crystal, space group, theory, remark, result
HgCdSeS, R3m, r2SCAN+rVV10, -, cell volume V (hexagonal axes) 323.5 Å³; number of formula units Z 3
VMoNi₈, Pmmm, r2SCAN meta-GGA, -, cell volume V 111.7 Å³; number of atoms in the cell 10; volume per atom 11.17 Å³
CaBeB, Pmma, r2SCAN+rVV10, -, cell volume V 88.08 Å³; number of atoms in the cell 6
Pb₃S₂Se, Imm2, PET-OMAD-S (machine-learned potential), doubtful, cell volume V 319.7 Å³; number of atoms in the cell 12
V₈O₁₅, P-1, DFT (PBEsol), -, cell volume V (46 atoms) 448.6 Å³
Rb₄La₃UTe₈, R-3m, r2SCAN+rVV10, -, "cell volume V (hexagonal axes, Z = 3) 1926 Å³"
Zr5AgSb3, P63/mcm, r2SCAN meta-GGA, -, cell volume V 386.1 Å³; number of formula units Z 2; volume per atom 21.45 Å³
BaCa₃Zn₂N₂As₂, Pm, r2SCAN meta-GGA, -, cell volume V 214.1 Å³; number of formula units Z 1
Ruddlesden-Popper Sr₂TiO₄, I4/mmm, SevenNet-0 (machine-learned potential), -, cell volume V (Z = 2) 195.3 Å³
GaAl3P4, Amm2, GFN1-xTB (tight binding), -, cell volume V 346.7 Å³; number of atoms in the cell 16
Mo₂Si, P-31m, DFT (PBEsol), -, cell volume V 155.4 Å³; number of atoms in the cell 9
MgZn5O6, P3m1, r2SCAN meta-GGA, -, cell volume V 142.3 Å³; number of formula units Z 1; volume per atom 11.86 Å³